{"compound": "C₈H₁₂N₂O₆", "space_group": "P2₁, no. 4", "method": "r²SCAN+rVV10", "m* of holes at 16° from the a-axis [m0]": 13, "hole effective mass at 16° from the c* axis [m0]": 32}
{"compound": "C₈H₁₂N₆O₄", "space_group": "P2₁/c, no. 14", "method": "r²SCAN+rVV10", "m* of holes at 11° from the a-axis [m0]": 11, "hole mass along the b-axis [m0]": 16, "hole effective mass at 11° from the c* axis [m0]": 20}
{"compound": "C₁₈H₁₄O₂", "space_group": "P-1, no. 2", "method": "r²SCAN+rVV10", "m* of holes at 6° from the a-axis [m0]": 2.0, "mh* (7° from b*) [m0]": 5.6}
{"compound": "KZn(HPO₄)(H₂PO₄)·H₂O", "space_group": "P-1, no. 2", "method": "r²SCAN", "hole effective mass mh* at 2° from [001] [m0]": 5.2, "hole effective mass at 16° from [1−10] [m0]": 27}
{"compound": "TlBa₂PaO₆", "space_group": "C2/m, no. 12", "method": "r²SCAN", "hole mass along the b-axis [m0]": 0.63, "hole eff. mass (c direction) [m0]": 0.88, "effective mass of holes normal to the (100) plane [m0]": 9.6}
{"compound": "C₄H₁₀BrNO", "space_group": "P2₁/c, no. 14", "method": "r²SCAN+rVV10", "m* of holes at 2° from the a-axis [m0]": 7.4, "hole effective mass at 2° from the c* axis [m0]": 44, "hole mass along the b-axis [m0]": 48}
{"compound": "KMoO₂(AsO₄)", "space_group": "Pnma, no. 62", "method": "r²SCAN", "hole mass along the b-axis [m0]": 3.1, "effective mass of holes in the a direction [m0]": 6.5, "hole eff. mass (c direction) [m0]": 9.3}
{"compound": "CsGa(SeO₄)₂", "space_group": "P-3, no. 147", "method": "r²SCAN", "ab-plane hole mass [m0]": 5.7, "hole eff. mass (c direction) [m0]": 3.0}
{"compound": "Li₂PbSiSe₃S", "space_group": "Cm, no. 8", "method": "r²SCAN", "hole mass 11° off the bc-plane normal [m0]": 0.58, "hole mass along the b-axis [m0]": 0.59, "hole effective mass mh* at 11° from [001] [m0]": 1.6}
{"compound": "K₂Cu₂HgBr₆", "space_group": "C2/m, no. 12", "method": "r²SCAN+rVV10", "hole mass along the b-axis [m0]": 0.71, "hole effective mass at 14° from [10−1] [m0]": 2.1, "hole effective mass at 22° from [101] [m0]": 9.2}
{"compound": "Y4N2SeS2", "space_group": "C2/m", "method": "r²SCAN", "hole effective mass at 9° from the c* axis [m0]": 0.31, "hole mass along the b-axis [m0]": 1.3, "m* of holes at 9° from the a-axis [m0]": 2.9}
{"compound": "NbBrCl₃", "space_group": "C2/m, no. 12", "method": "r²SCAN+rVV10", "hole mass along the b-axis [m0]": 11}
{"compound": "Bi₃ScCr₂O₁₂", "space_group": "C2/c, no. 15", "method": "r²SCAN", "hole effective mass mh* at 26° from [001] [m0]": 1.3, "hole effective mass at 21° from [101] [m0]": 2.2, "hole mass along the b-axis [m0]": 3.7}
{"compound": "BaErReN4", "space_group": "P21/m", "method": "r²SCAN", "hole mass along the b-axis [m0]": 0.86, "effective mass of holes in the a direction [m0]": 6.8, "hole effective mass mh* normal to the (001) plane [m0]": 18}
{"compound": "La2MnAlS6", "space_group": "P21/c", "method": "r²SCAN", "hole effective mass at 7° from the c* axis [m0]": 0.38, "m* of holes at 7° from the a-axis [m0]": 1.3, "hole mass along the b-axis [m0]": 1.4}
{"compound": "MoSe₄Cl", "space_group": "P-1, no. 2", "method": "r²SCAN+rVV10", "hole effective mass at 15° from [1−11] [m0]": 1.1, "hole effective mass at 17° from [110] [m0]": 1.4, "hole effective mass at 15° from [1−1−1] [m0]": 2.5}